Ga₄HgSb₄S [R3m] was studied in PBEsol, where its volume of the unit cell (hexagonal axes) equals 838.0 Å³, its number of formula units Z equals 3 and its volume per atom equals 27.93 Å³. Within r2SCAN, Sn₂InPt₃Nb₂ [Imm2] is found to have a cell volume of 362.7 Å³ and a number of formula units Z of 2. Within PBEsol, VHfN₂ [P-6m2] is found to have a unit cell volume (Z = 1) of 47.13 Å³. γ′-Co₃Ta was studied in PBEsol, where its volume of the unit cell equals 46.10 Å³, its number of atoms in the cell equals 4 and its volume per atom equals 11.52 Å³. GeSi₂O₆ [C2] was studied in CHGNet 0.3.0 (machine-learned potential), where its unit cell volume (18 atoms) equals 249.2 Å³. Ru₂YSrSi₂ [P4mm] was studied in r2SCAN, where its unit cell volume (Z = 1) equals 128.9 Å³. Al₂CuMo₅ [P-4m2] was studied in r2SCAN, where its unit cell volume equals 119.4 Å³ and its number of atoms in the cell equals 8. CuTlSe₄ [P2₁2₁2₁] was studied in r2SCAN+rVV10, where its unit cell volume equals 620.9 Å³ and its number of atoms in the cell equals 24. Within HISS, IrKS₂ [P-3m1] is found to have a volume of the conventional unit cell (Z = 1) of 80.19 Å³ and a volume per atom of 20.05 Å³. Ga₂In₂SSe₃ [Pm] was studied in rVV10, where its unit cell volume equals 217.9 Å³ and its number of formula units Z equals 1. TiLa₃O [Pm-3m] was studied in PBEsol, where its unit-cell volume (5 atoms) equals 122.7 Å³ and its volume per atom equals 24.53 Å³. Within r2SCAN+rVV10, CoScVS4 [P4122] is found to have a conventional cell volume of 522.2 Å³ and a number of formula units Z of 4. K₃SI [R3] was studied in PBE, where its unit cell volume (hexagonal axes) equals 664.1 Å³, its number of formula units Z equals 3 and its volume per atom equals 44.27 Å³. MoNb₂O₃ [P4/mmm] was studied in PBEsol, where its cell volume V equals 71.70 Å³ and its number of atoms in the cell equals 6. B₈P₃N₅ [Cm] was studied in PBEsol, where its cell volume V (Z = 2) equals 253.9 Å³. Within SevenNet-0+D3(BJ) (machine-learned potential), ordered Cs₀.₇₅Rb₀.₂₅Br₀.₅I₀.₅ [R-3m] (remark: doubtful: it relaxed to a cell whose proportions differ from the given one's by over 8%) is found to have a cell volume (hexagonal axes) of 1191 Å³ and a number of atoms in the cell of 24. ordered Sc₀.₃₇₅In₀.₃₇₅Al₀.₂₅N [P2/m] was studied in r2SCAN, where its cell volume V equals 177.8 Å³, its number of atoms in the cell equals 16 and its volume per atom equals 11.11 Å³. GdGa3O6 [R3] was studied in PBE, where its unit cell volume (hexagonal axes) equals 335.2 Å³ and its number of formula units Z equals 3. Within PBEsol, Bi₂La [Cmce] is found to have a unit cell volume (24 atoms) of 763.4 Å³. AlCu₂Ba [R-3m] was studied in HSE06, where its cell volume V (hexagonal axes, Z = 3) equals 282.8 Å³. MgHfF6 [C2/m] was studied in r2SCAN+D3(BJ)-ATM, where its volume of the unit cell (Z = 2) equals 238.4 Å³. Cu₃Ba₂YO₇ [Pmmm] was studied in MACE-MPA-0 (machine-learned potential), where its unit cell volume (Z = 1) equals 179.0 Å³ and its volume per atom equals 13.77 Å³. MnK₂Cl₅ [P4/mmm] was studied in r2SCAN+U, where its conventional cell volume equals 232.5 Å³ and its number of atoms in the cell equals 8. VInO₂ [C2/m] was studied in r2SCAN, where its cell volume (Z = 2) equals 103.9 Å³. Within PBEsol, Pt₈Mo [I4/mmm] is found to have a unit cell volume (Z = 2) of 270.0 Å³. Ga3AlO6 [R3] was studied in r2SCAN, where its volume of the unit cell (hexagonal axes) equals 280.2 Å³ and its number of formula units Z equals 3. VHf₃N₄ [Pm-3m] was studied in PET-OMat-S (machine-learned potential) (remark: not the ground state), where its volume of the unit cell equals 89.40 Å³, its number of atoms in the cell equals 8 and its volume per atom equals 11.17 Å³. Within r2SCAN+U+rVV10, MnNaO₂ [I4₁/amd] is found to have a conventional cell volume of 335.7 Å³ and a number of atoms in the cell of 32. MnHfN2 [P3m1] was studied in HSE06 (remark: doubtful: a missing or small moment may come from starting with too little spin, or none), where its cell volume V (Z = 1) equals 43.95 Å³. Within r2SCAN, 2H-GaP is found to have a unit cell volume of 80.89 Å³, a number of formula units Z of 2 and a volume per atom of 20.22 Å³. Within r2SCAN-L, rhombohedral SbI3 [R-3] is found to have a unit cell volume (hexagonal axes) of 1079 Å³ and a number of atoms in the cell of 24. Ba3ZnS4 [I-43m] was studied in r2SCAN, where its unit cell volume (16 atoms) equals 426.7 Å³.